DFT results

At the DFT-r2SCAN level, Ga2Au6Sr (C2/m) shows a R(450 nm) of 58 %, a R(550 nm) of 66 %, a R(633 nm) of 70 % and a R(650 nm) of 70 %.
According to DFT-r2SCAN, Zn4Ag2Ca3 (C2/m) has a R(450 nm) of 64 %, a R(550 nm) of 71 %, a R(633 nm) of 71 % and a R(650 nm) of 71 %.
According to r2SCAN+U, NiO2F (C2221) has a R(450 nm) of 17 %, a R(550 nm) of 10 %, a R(633 nm) of 37 % and a R(650 nm) of 38 %.
According to DFT-r2SCAN, In2Cu2Pd3 (C2/m) has a R(450 nm) of 46 %, a R(550 nm) of 57 %, a R(633 nm) of 65 % and a R(650 nm) of 67 %.
At the DFT-r2SCAN level, Ta3SiS6 (P63/mcm) shows a R(450 nm) of 43 %, a R(550 nm) of 40 %, a R(633 nm) of 38 % and a R(650 nm) of 37 %.
According to DFT-r2SCAN, Pd8GeBi2 (C2/m) has a R(450 nm) of 51 %, a R(550 nm) of 57 %, a R(633 nm) of 60 % and a R(650 nm) of 60 %.
At the DFT-r2SCAN level, TaRu3 (R-3m) shows a R(450 nm) of 60 %, a R(550 nm) of 61 %, a R(633 nm) of 63 % and a R(650 nm) of 63 %.
According to DFT-r2SCAN, SnHf6C (R-3) has a R(450 nm) of 46 %, a R(550 nm) of 48 %, a R(633 nm) of 52 % and a R(650 nm) of 51 %.
At the DFT-r2SCAN level, Cu4PtY5 (P4/mmm) shows a R(450 nm) of 31 %, a R(550 nm) of 40 %, a R(633 nm) of 51 % and a R(650 nm) of 56 %.
At the DFT-r2SCAN level, MoZn5 (Cmmm) shows a R(450 nm) of 45 %, a R(550 nm) of 48 %, a R(633 nm) of 50 % and a R(650 nm) of 50 %.
According to DFT-r2SCAN, Ga4Pd5Y2 (Fmmm) has a R(450 nm) of 38 %, a R(550 nm) of 50 %, a R(633 nm) of 59 % and a R(650 nm) of 59 %.
According to DFT-r2SCAN, Al3PtTa2 (R-3m) has a R(450 nm) of 53 %, a R(550 nm) of 53 %, a R(633 nm) of 54 % and a R(650 nm) of 55 %.
According to DFT-r2SCAN, Ga2InAgSc4 (R-3m) has a R(450 nm) of 49 %, a R(550 nm) of 50 %, a R(633 nm) of 52 % and a R(650 nm) of 53 %.
At the DFT-r2SCAN level, Au17La2 (R-3m) shows a R(450 nm) of 48 %, a R(550 nm) of 53 %, a R(633 nm) of 64 % and a R(650 nm) of 65 %.
At the DFT-r2SCAN level, Ga3RhSr (P63/mmc) shows a R(450 nm) of 46 %, a R(550 nm) of 47 %, a R(633 nm) of 60 % and a R(650 nm) of 61 %.
According to DFT-r2SCAN, Y6Ge3Se2S (C2/m) has a R(450 nm) of 33 %, a R(550 nm) of 33 %, a R(633 nm) of 38 % and a R(650 nm) of 38 %.
According to r2SCAN+rVV10, SiSe2F5 (C2/m) has a R(450 nm) of 14 %, a R(550 nm) of 11 %, a R(633 nm) of 9 % and a R(650 nm) of 9 %.
At the DFT-r2SCAN level, Ru2Zr3 (P4/mmm) shows a R(450 nm) of 51 %, a R(550 nm) of 52 %, a R(633 nm) of 56 % and a R(650 nm) of 56 %.
At the DFT-r2SCAN level, Mo5Pt4 (I4/mmm) shows a R(450 nm) of 63 %, a R(550 nm) of 63 %, a R(633 nm) of 65 % and a R(650 nm) of 65 %.
At the DFT-r2SCAN level, Zn4AuSr5 (P4/mmm) shows a R(450 nm) of 52 %, a R(550 nm) of 59 %, a R(633 nm) of 56 % and a R(650 nm) of 56 %.
According to DFT-r2SCAN, AlY5S4 (I4/m) has a R(450 nm) of 34 %, a R(550 nm) of 38 %, a R(633 nm) of 44 % and a R(650 nm) of 46 %.
According to DFT-r2SCAN, Sn2AlCaBa2 (Ibam) has a R(450 nm) of 49 %, a R(550 nm) of 49 %, a R(633 nm) of 46 % and a R(650 nm) of 45 %.
According to DFT-r2SCAN, Zr6CoZn2 (P-62m) has a R(450 nm) of 54 %, a R(550 nm) of 56 %, a R(633 nm) of 58 % and a R(650 nm) of 57 %.
According to DFT-r2SCAN, Cu7Ag (Cmmm) has a R(450 nm) of 57 %, a R(550 nm) of 66 %, a R(633 nm) of 72 % and a R(650 nm) of 74 %.